DFT results

formula  space group  functional  result
tetragonal Cs2GaH4I  I-42m, #121  r2SCAN  conventional cell volume 433.8 Å³; number of formula units Z 2; volume per atom 27.11 Å³
orthorhombic ScAg2Sn  Pmmn, #59  r2SCAN  conventional cell volume 161.1 Å³; number of atoms in the cell 8
monoclinic TiTa4C5  C2/m, #12  r2SCAN+rVV10  conventional cell volume (20 atoms) 217.6 Å³; volume per atom 10.88 Å³
cubic IrAl2  Fm-3m, #225  PET-OMAD-S (machine-learned potential)  conventional cell volume 200.8 Å³; number of formula units Z 4; volume per atom 16.73 Å³
rhombohedral SnSi4C5  R3m, #160  PBE  conventional cell volume (hexagonal axes) 348.1 Å³; number of formula units Z 3
Mo3N4  Pmma  r2SCAN  conventional cell volume 305.2 Å³; number of atoms in the cell 28; volume per atom 10.90 Å³
orthorhombic KLaTi2O6  Pmm2, #25  PBE  conventional cell volume (Z = 1) 123.4 Å³
wurtzite InAs  -  GFN1-xTB (tight binding)  conventional cell volume 112.4 Å³; number of atoms in the cell 4
monoclinic In2Ag3Sn2  C2/m, #12  PET-OMat-S (machine-learned potential)  conventional cell volume 323.2 Å³; number of formula units Z 2
cubic AlTeBr7  P213, #198  r2SCAN+D4  conventional cell volume 1356 Å³; number of atoms in the cell 36; volume per atom 37.66 Å³
orthorhombic BaCaGe  Pnma, #62  r2SCAN  conventional cell volume 400.0 Å³; number of atoms in the cell 12; volume per atom 33.33 Å³
orthorhombic TmCoSi2  Cmcm, #63  r2SCAN  conventional cell volume (16 atoms) 249.8 Å³; volume per atom 15.61 Å³